When Ba5IrCdPb (space group No. 69) is calculated with DFT (r2SCAN), the unit cell volume (64 atoms) is 2563 Å³.
We ran PET-OMat-S (machine-learned potential) on SrNiIn4 (space group No. 63) and found that its unit cell volume is 579.8 Å³ and its number of formula units Z is 4.
When CuW2N3 (space group No. 164) is calculated with DFT (r2SCAN), the unit cell volume is 64.32 Å³ and the number of formula units Z is 1.
We ran DFT (r2SCAN) on Y3Mg2Au3Cd (space group No. 38) and found that its unit cell volume (Z = 2) is 406.1 Å³.